Computed values

According to LDA, Ge2SbGaS5 [P3m1] has a unit cell volume of 174.8 Å³ and a number of formula units Z of 1.
According to r²SCAN, MnSrO₄ [I4₁/a] has a unit cell volume (Z = 4) of 329.3 Å³ and a volume per atom of 13.72 Å³.
At the GGA-PBEsol level, BeHg3S4 [P-43m] shows a unit cell volume (8 atoms) of 176.5 Å³.
According to MACE-MPA-0 (machine-learned potential), V₃HfO₈ [Pmmm] has a unit cell volume of 132.2 Å³ and a number of formula units Z of 1.
At the PET-MAD-S 1.6+D3(BJ) (machine-learned potential) level, GaTe [R3m] shows a unit cell volume (hexagonal axes) of 363.0 Å³ and a number of formula units Z of 6.
At the HISS level, Zr₂HfBa₃As₆ [C2/m] shows a unit cell volume (Z = 2) of 640.9 Å³.
According to GGA-PBE, Co4GeSi3 [R3] has a unit cell volume (hexagonal axes, 24 atoms) of 271.9 Å³.
According to r²SCAN, Bi2O2S [Pnnm] has a unit cell volume of 180.5 Å³ and a number of formula units Z of 2.